Calculated properties

1. Sc$_{6}$C$_{3}$S [P2$_{1}$/m]: r2SCAN plasma frequency 1.48 eV, rms Fermi velocity 2.12 ×10⁵ m/s, resistivity times mean free path 52.1 ×10⁻¹⁶ Ω m², lowest plasma frequency 0.69 eV, highest plasma frequency 2.25 eV, resistivity times mean free path along best axis 25.0 ×10⁻¹⁶ Ω m²
2. NH$_{4}$Cu(HSeO$_{3}$)$_{2}$Cl [Pnma]: r2SCAN formation energy -0.79 eV/atom
3. Pd$_{4}$Pt$_{2}$Au [C2/m]: r2SCAN nearest neighbours (Pd–Pd) 2.76 Å, nearest neighbours (Pd–Pt) 2.76 Å, nearest neighbours (Pt–Pt) 2.76 Å, nearest neighbours (Pd–Au) 2.78 Å
4. Ta2VIr3Ge3 [Imm2], (031) surface: r2SCAN (remark: may be polar) surface energy 2.14 J/m2
5. CdSnAsP [I212121], Al on Sn's site, in the growth that favours it most: r2SCAN+rVV10 with HSE06 band edges formation energy with Fermi level in mid gap 0.53 eV
6. amorphous Si$_{0.48}$Y$_{0.36}$Ta$_{0.16}$O$_{1.072}$N$_{0.552}$: a learned potential density 4.741 g/cm³, number density 75.396 atoms/nm³, mean coordination of the cations 5.155
7. Sc3Ru3AlGe2 [P-62m]: r2SCAN plasma frequency 3.01 eV, rms Fermi velocity 3.83 ×10⁵ m/s, resistivity times mean free path 21.9 ×10⁻¹⁶ Ω m², lowest plasma frequency 1.15 eV, highest plasma frequency 4.95 eV, resistivity times mean free path along best axis 8.44 ×10⁻¹⁶ Ω m²
8. V$_{6}$GaAs [Pm$\bar{3}$]: r2SCAN volume 13.2 Å³/atom
9. CaRh$_{4}$Ge$_{2}$ [P4$_{2}$/mnm]: r2SCAN, harmonic top of the phonon spectrum by r2SCAN 268 cm⁻¹, lowest phonon among the waves that double the cell (negative if imaginary) by r2SCAN 47 cm⁻¹, ratio of the lowest phonon gap's upper edge to its lower (1 if there is no gap) by r2SCAN 1, root-mean-square displacement of Ge along one axis at 0 K by r2SCAN 0.0382 Å, mean frequency of Ge's vibrations by r2SCAN 187 cm⁻¹, mean force constant of Ge by r2SCAN 166 N/m
10. Sc2CoZn3 [R-3m]: r2SCAN interband ε2 (0.5 eV) 65, interband ε2 (0.75 eV) 33, interband ε2 (1 eV) 27, interband ε2 (1.25 eV) 25, interband ε2 (1.5 eV) 24, interband ε2 (2 eV) 18
11. SrSiN2 [P21/c], at 600 K: r2SCAN lattice thermal conductivity 2.6 W/(m K), isotopically pure lattice thermal conductivity 2.6 W/(m K), lattice thermal conductivity in 100 nm grains 2.4 W/(m K), lattice thermal diffusivity 0.96 mm²/s, isochoric heat capacity 2.66 MJ/(m³ K), heat capacity weighted anharmonic linewidth percent of frequency 4.0
12. hexagonal ErInO$_{3}$: r2SCANh (remark: 4f levels left out) calculated least direct gap 3.59 eV, calculated band gap with spin-orbit coupling 3.35 eV